Crystal; Space group; Functional; Result
CdZn5O6; P3m1; SevenNet-0 (machine-learned potential); "unit cell volume 157.3 Å³; number of formula units Z 1; volume per atom 13.11 Å³"
In2GaYN4; Amm2; PET-OMat-S (machine-learned potential); unit cell volume (16 atoms) 249.7 Å³